Computed values

CoSBr [C2/m], 2D sheet, 2 layers
functional: r²SCAN+rVV10
cleaving energy: 0.3 J m⁻²

MnFeS2 [P-4m2], sheet, 2 layers
functional: rVV10
remark: doubtful
cleaving energy: 0.4 J m⁻²

TaSn3S4Se4 [Pm], sheet, 1 layer
functional: rVV10
cleaving energy: 0.4 J m⁻²

GeRhTe3 [R-3], sheet, 1 layer
functional: HSE06+D3
cleaving energy: 0.3 J m⁻²

Sn3VS3Se5 [Pm], 2D sheet, 1 layer
functional: rVV10
cleaving energy: 0.4 J m⁻²